DFT results

Within DFT (r2SCAN), ordered In<sub>0.25</sub>Al<sub>0.75</sub>Sb (space group I-42m, No. 121) ((100) in-plane biaxial strain of -2%) is found to have a volume of 30.1 Å³ per atom. The point defect H<sub>i</sub> in N<sub>3</sub>WY (space group C2/c, No. 15) (growth conditions most conducive to defect formation) was studied in r2SCAN with HSE06 band edges, where its formation energy with Fermi level in mid gap equals 0.43 eV. Within r2SCAN+rVV10, Mg<sub>4</sub>SSe<sub>2</sub>Te (space group P-4m2, No. 115) (T/K = 600) is found to have a lattice thermal conductivity of 4.3 W/(m K), an isotopically pure lattice thermal conductivity of 4.4 W/(m K), a lattice thermal conductivity in 100 nm grains of 2.9 W/(m K), a lattice thermal diffusivity of 2.8 mm²/s, an isochoric heat capacity of 1.51 MJ/(m³ K) and a heat capacity weighted anharmonic linewidth percent of frequency of 2.3. BaPb3S4 (space group Pm-3m) was studied in r2SCAN+rVV10, where its formation energy equals -1.10 eV per atom. CdMg<sub>2</sub>Te<sub>4</sub>Zn (space group Pmm2, No. 25) was studied in WC, where its electron effective mass equals 0.13 electron masses. Y5SnTe5 (space group C2/m) was studied in r2SCAN+rVV10, where its electrons per atom (filled shells, Y 4d) equals 2.0, its electrons per atom (filled shells, Sn 5s) equals 1.4, its band centre from the Fermi level (filled shells, Sn 5s) equals -7.63 eV, its electrons per atom (filled shells, Sn 5p) equals 3.3, its band centre from the Fermi level (filled shells, Sn 5p) equals -1.91 eV and its electrons per atom (filled shells, Te 5s) equals 1.7. Interstitial H in AgZnVO4 (space group I-4) was studied in r2SCAN with HSE06 band edges, where its zero phonon line (hole capture at charge 0) equals 2.70 eV, its relaxation energy (hole capture at charge 0) equals 0.78 eV, its mean phonon energy (hole capture at charge 0) equals 80 meV, its lower bound on the Huang Rhys factor (hole capture at charge 0) equals 9.8, its classical barrier to nonradiative capture (hole capture at charge 0) equals 1.18 eV and its emission peak if radiative (hole capture at charge 0) equals 1.92 eV. The (110) surface of CdO<sub>10</sub>Pb<sub>6</sub>Te (space group C222<sub>1</sub>, No. 20) (top layer Pb, then half a layer of Pb<sub>2</sub>O<sub>2</sub> and O, from the bulk band edges) was studied in hybrid DFT (HSE06), where its surface ionization energy equals 5.54 eV.